Computed values

formula  space group  theory  result
hexagonal Ga2Sc  P6/mmm  PET-OMAD-S (machine-learned potential)  unit cell volume (3 atoms) 51.18 Å³
tetragonal SnMgS2  P4/nmm  rVV10  unit-cell volume 212.4 Å³; number of formula units Z 2
trigonal VZrTi2Se8  P-3m1  rVV10  cell volume 275.1 Å³; number of formula units Z 1; volume per atom 22.92 Å³
orthorhombic CdAl5  Pmma  r2SCAN meta-GGA  unit cell volume (Z = 2) 209.3 Å³